- Ca3Bi2Ge3O12 (space group Ia-3d): r2SCAN phononic thermal conductivity κ<sub>ph</sub> parallel to the crystallographic a axis at 300 K from the BTE at the r2SCAN level 1.59 W/m-K, phonon thermal conductivity along b at 300 K from r²SCAN Boltzmann transport calculations 1.59 W/m-K, c-axis κ<sub>lat</sub> at 300 K from first-principles Boltzmann transport (r²SCAN) 1.59 W/m-K, phonon MFP at 50% of cumulative κ<sub>L</sub> at 300 K from the Boltzmann transport equation with r2SCAN 7.2 nm, mean κ<sub>lat</sub> at 300 K with no phonon–isotope scattering (r2SCAN phonon BTE) 1.64 W/m-K, τ<sub>4ph</sub>⁻¹/τ<sub>tot</sub>⁻¹ for heat-carrying modes (r2SCAN-BTE, T = 300 K) 6.6 %
- orthorhombic CdBa<sub>2</sub>Te<sub>3</sub> (space group Pnma): r2SCAN+rVV10 phononic thermal conductivity κ<sub>ph</sub> parallel to the crystallographic a axis at 300 K from the BTE at the r2SCAN level 0.94 W/m-K, phonon thermal conductivity along b at 300 K from r²SCAN Boltzmann transport calculations 1.37 W/m-K, c-axis κ<sub>lat</sub> at 300 K from first-principles Boltzmann transport (r²SCAN) 0.80 W/m-K, phonon MFP at 50% of cumulative κ<sub>L</sub> at 300 K from the Boltzmann transport equation with r2SCAN 18.3 nm, mean κ<sub>lat</sub> at 300 K with no phonon–isotope scattering (r2SCAN phonon BTE) 1.05 W/m-K, τ<sub>4ph</sub>⁻¹/τ<sub>tot</sub>⁻¹ for heat-carrying modes (r2SCAN-BTE, T = 300 K) 9.0 %
- monoclinic Zn<sub>2</sub>Na<sub>2</sub>O<sub>3</sub> (space group P2<sub>1</sub>/c): r2SCAN phononic thermal conductivity κ<sub>ph</sub> parallel to the crystallographic a axis at 300 K from the BTE at the r2SCAN level 2.47 W/m-K, phonon thermal conductivity along b at 300 K from r²SCAN Boltzmann transport calculations 1.97 W/m-K, c-axis κ<sub>lat</sub> at 300 K from first-principles Boltzmann transport (r²SCAN) 1.88 W/m-K, phonon MFP at 50% of cumulative κ<sub>L</sub> at 300 K from the Boltzmann transport equation with r2SCAN 3.1 nm, mean κ<sub>lat</sub> at 300 K with no phonon–isotope scattering (r2SCAN phonon BTE) 2.15 W/m-K, τ<sub>4ph</sub>⁻¹/τ<sub>tot</sub>⁻¹ for heat-carrying modes (r2SCAN-BTE, T = 300 K) 23.6 %
- Cd2Sn2AsP3 (space group C2): r2SCAN+rVV10 phononic thermal conductivity κ<sub>ph</sub> parallel to the crystallographic a axis at 300 K from the BTE at the r2SCAN level 12.41 W/m-K, phonon thermal conductivity along b at 300 K from r²SCAN Boltzmann transport calculations 11.12 W/m-K, c-axis κ<sub>lat</sub> at 300 K from first-principles Boltzmann transport (r²SCAN) 12.29 W/m-K, phonon MFP at 50% of cumulative κ<sub>L</sub> at 300 K from the Boltzmann transport equation with r2SCAN 328.6 nm, mean κ<sub>lat</sub> at 300 K with no phonon–isotope scattering (r2SCAN phonon BTE) 12.31 W/m-K, τ<sub>4ph</sub>⁻¹/τ<sub>tot</sub>⁻¹ for heat-carrying modes (r2SCAN-BTE, T = 300 K) 17.0 %